Calculated properties

| Crystal | Space group | Theory | Result |
|---|---|---|---|
| B₂O₃ | P3₂, trigonal | r2SCAN+rVV10 | unit cell volume 355.2 Å³; number of atoms in the cell 30 |
| Ga₃Ni₂Co | P4/mmm, tetragonal | OFR2 | cell volume V 69.85 Å³; number of atoms in the cell 6; volume per atom 11.64 Å³ |
| baddeleyite-type TaNO | - | PBEsol | unit-cell volume 127.2 Å³; number of formula units Z 4 |
| In4GaPAs4 | Imm2 | vdW-DF2 | unit cell volume (20 atoms) 605.1 Å³ |
| Zn3Si | P63/mmc | MACE-MPA-0 (machine-learned potential) | unit cell volume (8 atoms) 123.8 Å³ |
| NiV₅ | Cmmm, orthorhombic | MACE-MPA-0 (machine-learned potential) | conventional cell volume (Z = 2) 155.0 Å³; volume per atom 12.92 Å³ |
| ZrTiW12 | Cmmm | EAM (force field) | unit cell volume 455.6 Å³; number of formula units Z 2 |
| VTa₂CN₂ | Ama2, orthorhombic | r2SCAN+rVV10 | unit cell volume 260.4 Å³; number of atoms in the cell 24 |
| IrRuSrAs₂ | I4̄m2, tetragonal | r2SCAN | conventional cell volume 201.8 Å³; number of formula units Z 2 |
| Pd₂P | Cmc2₁, orthorhombic | PBEsol | volume of the conventional unit cell (Z = 8) 340.8 Å³ |
| TaN | P63/mmc | r2SCAN | unit cell volume (Z = 2) 43.18 Å³ |
| Al₅Mo | R3̄c, rhombohedral | PET-OMat-S (machine-learned potential) | cell volume V (hexagonal axes) 555.2 Å³; number of formula units Z 6; volume per atom 15.42 Å³ |
| BiTlSe₂ | R3̄m, rhombohedral | PBE | unit-cell volume (hexagonal axes, 12 atoms) 369.5 Å³; volume per atom 30.79 Å³ |
| rocksalt CaO | Fm3̄m, cubic | r2SCAN | cell volume (Z = 4) 110.2 Å³; volume per atom 13.78 Å³ |
| anticotunnite Li₂S | - | MACE-MPA-0+D3(BJ) (machine-learned potential) | volume of the conventional unit cell (Z = 4) 163.3 Å³; volume per atom 13.61 Å³ |
| CuBa2Fe2N3 | C2/c | MACE-MPA-0 (machine-learned potential) | unit cell volume 547.6 Å³; number of formula units Z 4 |
| ordered Ca₂IrNiAl₀.₅Ga₀.₅ | C2, monoclinic | MACE-MPA-0 (machine-learned potential) | volume of the unit cell 406.0 Å³; number of atoms in the cell 20 |
| RbGe₂ | P6₃/mmc, hexagonal | r2SCAN | unit cell volume (6 atoms) 176.1 Å³ |
| RhLaSi₃ | I4mm, tetragonal | optB88-vdW | volume of the unit cell 183.5 Å³; number of formula units Z 2 |
| SnRh₅La₂B₂ | P4/mbm, tetragonal | r2SCAN | unit cell volume 316.6 Å³; number of atoms in the cell 20 |
| VN | P6₃/mmc, hexagonal | PBEsol | volume of the conventional unit cell 33.65 Å³; number of atoms in the cell 4 |
| VTi₂Sb | P4₂/mmc, tetragonal | r2SCAN | cell volume V (8 atoms) 135.6 Å³ |
| Ir₃Cr | Pm3̄m, cubic | PBEsol | cell volume (4 atoms) 53.86 Å³; volume per atom 13.46 Å³ |
| ordered RbLiS₀.₅Se₀.₅ | P4mm, tetragonal | BLYP | unit cell volume 161.6 Å³; number of atoms in the cell 6 |
| RuIrO₄ | Cmmm, orthorhombic | SevenNet-l3i5 (machine-learned potential) | cell volume (12 atoms) 131.4 Å³ |
| Zn₃Hg₂Se₂Te₃ | R3m, rhombohedral | r2SCAN | unit-cell volume (hexagonal axes) 865.7 Å³; number of formula units Z 3 |
| TaSbO₅ | I4mm, tetragonal | CHGNet 0.3.0 (machine-learned potential) | unit cell volume (Z = 2) 265.5 Å³; volume per atom 18.96 Å³ |
| YP2 | P21/c | r2SCAN+rVV10 | unit-cell volume (Z = 4) 235.6 Å³ |
| Al₂B₃P₄As | R3m, rhombohedral | PBEsol | unit-cell volume (hexagonal axes, Z = 3) 459.3 Å³; volume per atom 15.31 Å³ |
| IrO2 | P42/mnm | PBEsol | cell volume V 63.65 Å³; number of formula units Z 2 |
| Ga₂NiMgCu₄S₈ | I4̄m2, tetragonal | r2SCAN | cell volume V 592.6 Å³; number of atoms in the cell 32 |
| PbGeSi | P3̄m1, trigonal | SevenNet-l3i5 (machine-learned potential) | unit-cell volume (6 atoms) 161.1 Å³ |